Computed values

1. CrCu5 (P4/mmm): PBEsol+DMFT (remark: not the ground state) electronic specific-heat coefficient γ 12.120 mJ/(mol K²)
2. Co3Ni2AgIn2 (R3m), in the Pd3Ni2AgIn2 lattice: PBEsol+DMFT electronic specific-heat coefficient γ 188.88 mJ/(mol K²)